First-principles data

formula & space group & functional & result \\
\hline
lanthanum bismuth aluminum oxide La$_2$BiAlO$_6$ & I4/m, no. 87 & HSE06 hybrid DFT & volume of the conventional unit cell (Z = 2) 270.7 Å³ \\
AgGaP2Se6 & P-31c & r2SCAN+D4 & volume of the conventional unit cell (Z = 2) 474.4 Å³; volume per atom 23.72 Å³ \\